Task: estimate the r²SCAN result for Al2As2Ga2O9 [No. 55].
Answer: single-axis rms displacement u_rms (Ga, 0 K) 0.036 angstrom, single-axis rms displacement u_rms (Al, 0 K) 0.043 angstrom, single-axis rms displacement u_rms (As, 0 K) 0.036 angstrom and single-axis rms displacement u_rms (O, 0 K) 0.056 angstrom

Q: What does r²SCAN give for AsBaGaO [No. 186]?
A: The single-axis rms displacement u_rms (Ba, 0 K) is 0.039 angstrom, the single-axis rms displacement u_rms (Ga, 0 K) is 0.043 angstrom, the single-axis rms displacement u_rms (As, 0 K) is 0.042 angstrom and the single-axis rms displacement u_rms (O, 0 K) is 0.060 angstrom.